Formula & Space group & Functional & Remark & Result & measured \\
\hline
VO$_2$F·H$_2$O & P2$_1$, #4 & r²SCAN+rVV10 & - & crystal density 3.04 g/cm3; decomposition energy (negative if stable) 2 meV atom⁻¹; cohesive energy 4.71 eV per atom & - \\
VMnCuO$_4$ & Cmcm, #63 & r²SCAN+U & - & crystal density 4.79 g/cm3; decomposition energy (negative if stable) 25 meV atom⁻¹ & - \\
CoP$_2$ & P2$_1$/c, #14 & r2SCAN meta-GGA & - & crystal density 5.17 g/cm3; decomposition energy (negative if stable) 25 meV atom⁻¹; cohesive energy 4.33 eV per atom; density of states at the Fermi level 0.13 per eV per atom & CoP2 (monoclinic, P21/c): density 5.08 g/cm³ (300 K) \\
amorphous Sn$_{17.2}$In$_{11.7}$Al$_{7.7}$O$_{63.4}$ & - & r²SCAN+rVV10 & a learned potential made the glass & mass per unit volume 6.076 g/cm3; E 126.941 GPa; mean number of nearest neighbours around a cation 5.548; mean bond length ⟨d⟩ 2.050 Å; energy of formation ΔE$_f$ -2.035 eV per atom & - \\
Sn$_3$NiY$_3$Ge$_2$ & P$\bar{6}$2m, #189 & r2SCAN meta-GGA & - & crystal density 6.88 g/cm3 & - \\
LaHoSiO4Te & Pbcm & r2SCAN meta-GGA & - & crystal density 6.98 g/cm3 & - \\
Fe$_4$YGe$_2$ & Pnnm, #58 & r2SCAN meta-GGA & - & crystal density 7.20 g/cm3; decomposition energy (negative if stable) 42 meV atom⁻¹; cohesive energy 4.66 eV per atom; density of states at the Fermi level 0.47 per eV per atom & - \\
W$_4$Gd$_2$O$_{15}$ & P2$_1$/c, #14 & r²SCAN+U & - & crystal density 6.24 g/cm3; decomposition energy (negative if stable) 28 meV atom⁻¹ & - \\
amorphous Co50Fe39B11 & - & r2SCAN meta-GGA & a learned potential made the glass & mass per unit volume 8.078 g/cm3; CN_avg 12.45; mean bond length ⟨d⟩ 2.488 Å; energy of formation ΔE$_f$ 0.039 eV per atom & - \\
Ni$_2$HgS$_3$ & P$\bar{3}$m1, #164 & r2SCAN meta-GGA & - & crystal density 6.76 g/cm3; decomposition energy (negative if stable) 0 meV atom⁻¹; cohesive energy 3.51 eV per atom; density of states at the Fermi level 0.18 per eV per atom & - \\
amorphous In$_{16.3}$Sn$_{11}$Al$_{10.6}$O$_{62.2}$ & - & r²SCAN+rVV10 & a learned potential made the glass & mass per unit volume 5.937 g/cm3; E 119.168 GPa; mean number of nearest neighbours around a cation 5.404; mean bond length ⟨d⟩ 2.046 Å; energy of formation ΔE$_f$ -2.146 eV per atom & - \\
WMgYNaO$_6$ & P2$_1$, #4 & r²SCAN+U & - & crystal density 6.05 g/cm3; decomposition energy (negative if stable) -15 meV atom⁻¹ & - \\
FeLuC$_2$ & Amm2, #38 & DFT (PBEsol) & - & crystal density 9.51 g/cm3; decomposition energy (negative if stable) -19 meV atom⁻¹; density of states at the Fermi level 0.55 per eV per atom & - \\
NbLaO$_4$ & P2$_1$/c, #14 & r²SCAN+rVV10 & - & crystal density 6.02 g/cm3; decomposition energy (negative if stable) 24 meV atom⁻¹; cohesive energy 7.18 eV per atom & NbLaO4 (monoclinic, C2/c): density 5.906 g/cm³ (powder, X-ray density, XRD unit cell) \\
amorphous Hf70Al23Si7 oxide & - & r²SCAN+rVV10 & a learned potential made the glass & mass per unit volume 7.772 g/cm3; E 137.948 GPa; mean number of nearest neighbours around a cation 5.785; mean bond length ⟨d⟩ 2.031 Å; energy of formation ΔE$_f$ -3.551 eV per atom & - \\
In$_4$BaNa$_{15}$O$_9$F$_{11}$ & Cm, #8 & r2SCAN meta-GGA & - & crystal density 4.22 g/cm3; cohesive energy 4.05 eV per atom & - \\